Crystal	Space group	Method	Vibrational free energy (50 K) [meV/atom]	Vibrational free energy (100 K) [meV/atom]	Vibrational free energy (200 K) [meV/atom]	Vibrational free energy (298 K) [meV/atom]	Vibrational free energy (600 K) [meV/atom]	Vibrational free energy (1000 K) [meV/atom]
La$_{2}$(C$_{3}$H$_{2}$O$_{6}$)$_{3}$·6H$_{2}$O	#155	r²SCAN+rVV10	176	175	168	157	98	-21
NpSc$_{2}$K$_{2}$S$_{6}$	#12	r²SCAN+rVV10	36	33	16	-10	-134	-358
ZnCuAgGeTe$_{4}$	#82	r²SCAN+rVV10	21	14	-13	-52	-215	-491
CaCu2O3	Pmmn	r²SCAN	57	55	44	26	-70	-253